Computed values

Within DFT-r2SCAN, Ca3SiO4Br2 (P-1) is found to have an electron m* at 6° relative to the a axis of 0.37 m_0, an electron effective mass at 6° from the normal to the ab plane of 0.43 m_0 and a b-axis electron effective mass of 0.47 m_0.

Within DFT-r2SCAN, TiFeNaS<sub>3</sub> (P2<sub>1</sub>/m, #11) is found to have a m<sub>h</sub>* along b of 2.2 m_0, a hole mass 10° off the a-axis of 6.2 m_0 and a valence-band hole effective mass at an angle of 10° to the reciprocal axis c* of 23 m_0.

ordered Mg<sub>0.5</sub>Zn<sub>0.5</sub>Pd<sub>7</sub> (P4/mmm, #123) was studied in DFT-r2SCAN, where its EFG tensor eigenvalue V<sub>zz</sub> for Mg equals -0.11 ×10²¹ V/m², its electric field gradient asymmetry η at the magnesium nucleus equals 0.00, its Mg NQCC (absolute value) equals 0.553 MHz, its frequency of the uppermost Mg NQR line equals 0.166 MHz, its EFG tensor eigenvalue V<sub>zz</sub> for Zn equals -0.19 ×10²¹ V/m² and its electric field gradient asymmetry η at the zinc nucleus equals 0.00.

BePtPa (P6<sub>3</sub>/mmc, #194) was studied in DFT-r2SCAN, where its net magnetization equals 0.1 μB/atom.

Substitutional Re on the Cr site (ReCr) in L12 Pt<sub>3</sub>Cr (Pm-3m, #221) (1 in 8) was studied in OFR2 (remark: doubtful: it includes the strain energy of another functional's geometry), where its energy of substitution equals 0.9 eV.

AgPmSrS<sub>3</sub> (P2<sub>1</sub>/m, #11) was studied in DFT-r2SCAN, where its shortest Ag–S bond length equals 2.53 Å, its shortest Pm–S bond length equals 2.84 Å and its shortest Sr–S bond length equals 3.06 Å.

Within DFT-r2SCAN, B2CS (I-42d) (at 300 K) is found to have a phonon frequency below which 50% of the heat is carried for a grain size of 100 nm of 285 1/cm and a phonon frequency below which 90% of the heat is carried for a grain size of 100 nm of 492 1/cm.

Within DFT-r2SCAN, ordered Sc<sub>3.5</sub>In<sub>1.5</sub>N (Cmmm, #65) (remark: metallic, and in good metals electrons carry most of the heat) is found to have a ratio of bulk modulus to shear modulus of 1.44, a v<sub>l</sub> of 6.06 km/s, a transverse speed of sound of 3.64 km/s, a Debye velocity of 4.03 km/s, a Debye temperature of 452 K and a κ<sub>ph</sub>,min of 1.1 W/mK.

Fe<sub>2</sub>NpSi<sub>2</sub> (I4/mmm, #139) was studied in DFT-r2SCAN, where its ρλ product along the least favorable axis equals 29.1 ×10⁻¹⁶ Ω m².

Sb<sub>4</sub>Se<sub>4</sub>BrCl<sub>3</sub> (Cm, #8) was studied in HSE06+D3(BJ) (remark: doubtful: it includes the strain energy of another functional's geometry), where its mixing energy relative to SbSeCl and SbSeBr in the P63mc structure equals 1.016 meV atom⁻¹.

Within HSE06 with spin–orbit coupling, holes in CIPS (CuInP2S6) (Cc) is found to have a thermopower at 900 K for a doping level of 1e+18 cm⁻³ of 797 uV/K, a thermopower at 900 K for a doping level of 1e+19 cm⁻³ of 598 uV/K, a thermopower at 900 K for a doping level of 1e+20 cm⁻³ of 400 uV/K and a thermopower at 900 K for a doping level of 1e+21 cm⁻³ of 202 uV/K.

β-Li<sub>3</sub>PO<sub>4</sub> (-2% uniaxial strain along [100]) was studied in G0W0+BSE, where its binding energy of the first direct exciton equals 1.325 eV and its refractive index n at 589 nm with electron-hole interaction equals 1.607. Experiment gives unstrained Li3PO4 (lithiophosphate, Pmn21) a refractive index of 1.55 (at 589 nm, least principal value).

Within DFT (LDA), TiSi<sub>2</sub>O<sub>6</sub> (C2, #5) (+5.4% shear strain between [001] and [010]) (remark: doubtful) is found to have an electron effective mass m* of 6.16 m_0.

Within DFT-r2SCAN, CuRhTi<sub>4</sub> (Cmmm, #65) (on the lattice of Hf4RhCu) is found to have a mean nearest-neighbour distance of 2.840 Å and an average nearest-neighbor distance at the 13-coordinate Ti site of 3.047 Å.

Within DFT-r2SCAN, ZnAu<sub>3</sub> [R1] is found to have an Au-5d N(E<sub>F</sub>) per eV per Au atom of 0.054 and a Zn-3d N(E<sub>F</sub>) per eV per Zn atom of 0.003.

SnIrRhZr (F-43m, #216) was studied in DFT-r2SCAN, where its DOS(E<sub>F</sub>) equals 0.32 per eV per atom.

Ag<sub>3</sub>Sc<sub>2</sub>Ba (P4/mmm, #123) was studied in DFT-PBEsol, where its incompressibility equals 61 GPa.

Ca3SnH2 (Cmcm) was studied in HSE06 with spin–orbit coupling, where its conductivity-to-relaxation-time ratio (undoped, a direction, 300 K) equals 9.2e-05 ×10¹⁸ per Ω m s, its conductivity-to-relaxation-time ratio (undoped, a direction, 600 K) equals 0.030 ×10¹⁸ per Ω m s, its conductivity-to-relaxation-time ratio (undoped, a direction, 900 K) equals 0.25 ×10¹⁸ per Ω m s, its relaxation-time-normalized electrical conductivity of the undoped crystal parallel to the b axis at room temperature equals 3.1e-05 ×10¹⁸ per Ω m s, its relaxation-time-normalized electrical conductivity of the undoped crystal parallel to the b axis at 600 K equals 0.014 ×10¹⁸ per Ω m s and its relaxation-time-normalized electrical conductivity of the undoped crystal parallel to the b axis at 900 K equals 0.16 ×10¹⁸ per Ω m s.

Sr5As2O2 (Ima2) was studied in r2SCANh, of the electrons alone, at long wavelengths, where its optical anisotropy Δn equals 0.079 and its index of refraction equals 2.360.

Within DFT-r2SCAN, a random mixed crystal of Nb<sub>x</sub>Zr<sub>1−x</sub>B<sub>2</sub> (x = 0.75) (P6/mmm, #191) is found to have a mixing energy of 2.9 meV atom⁻¹, a mixing enthalpy interaction parameter of 0.046 eV per shared site, a density of 6.67 g/cm^3 and a (V − V<sub>Vegard</sub>)/V<sub>Vegard</sub> of -0.2 %.

Interstitial Bi in Bi6WO12 (R-3) (in the growth that favours it most) was studied in r2SCAN+rVV10 with HSE06 band edges, where its defect formation energy at the valence band maximum (q = +3) equals -2.11 eV, its defect formation energy at the valence band maximum (q = +1) equals 1.78 eV, its defect formation energy at the valence band maximum (q = 0) equals 4.82 eV and its defect formation energy at the valence band maximum (q = -1) equals 6.37 eV.

Within DFT-r2SCAN, Ti<sub>4</sub>La<sub>2</sub>O<sub>11</sub> (C2/c, #15) (at 600 K) is found to have a median mean free path of heat carriers of 9.2 nm, a thermal-conductivity-weighted median phonon group velocity of 3.1 km/s and a median relaxation time of heat-carrying phonons of 3.0 ps.

HgAg<sub>2</sub>GeTe<sub>4</sub> (I-42m, #121) was studied in r2SCAN+D4, where its ΔE<sub>f</sub> equals -0.1 eV/atom.

Within r2SCAN+U, Y2ZnMnO6 (P21/c) is found to have a N<sub>v</sub> at room temperature of 4e+20 cm^-3, a ΔE to next VB (same spin) of 0.00 eV and an E<sub>VBM</sub> − E<sub>VBM</sub>(opposite spin) of 0.03 eV.